We ran r²SCAN+rVV10 on SbNS2Cl8 (P21/c) and found that its hull distance is 39 meV atom⁻¹, its E_coh per atom is 2.58 eV atom⁻¹, its density ρ is 2.57 g/cm³ and its formation enthalpy with spin-orbit coupling is -0.554 eV atom⁻¹.
When Co3Ni3Pt2 (Pmmn) (2 + 2 superlattice) is calculated with EAM (force field), the B_0 is 200 GPa.
When holes in Ba3(BO3)As (No. 194) is calculated with r²SCAN + spin-orbit coupling, the peak τ-scaled power factor σS²/τ at room temperature is 24 ×10¹⁰ W/(m K² s) and the peak τ-scaled power factor σS²/τ at 600 K is 38 ×10¹⁰ W/(m K² s).
We ran hybrid DFT (HSE06) on the (110) surface of Mg4Sc3Ag (P4/mmm) (7.4 Å film) and found that its work function Φ is 3.85 eV.
We ran PBEsol+SOC on Cu4FeSi2S7 (C2) (remark: not the ground state) and found that its magnetic moment per atom is 0.29 Bohr magnetons per atom.
We ran DFT-PBEsol on AgCu2Bi4 (No. 166) and found that its B_0 is 73 GPa.
When SrPt3Ga2 (No. 191) is calculated with DFT (r2SCAN) (remark: metallic, and in good metals electrons carry most of the heat), the electronic thermal conductivity κ_e at room temperature estimated using the Wiedemann-Franz law is 70 W/(m·K), the bulk-to-shear modulus ratio is 2.03, the longitudinal sound velocity v_L is 4.37 km s⁻¹, the shear-wave speed c_s is 2.38 km s⁻¹, the Debye-averaged speed of sound is 2.66 km s⁻¹, the Debye temperature (Θ_D) is 300 K and the minimum lattice thermal conductivity is 0.73 W/(m·K).
We ran r²SCAN+rVV10 on GaBNP (No. 12) (remark: doubtful) and found that its harmonic average of the effective mass of holes over crystal directions is 0.449 m_0.